Simulation summary

PbGd2I2 (#164); r²SCAN+rVV10; exfoliation energy 12.5 meV/Å²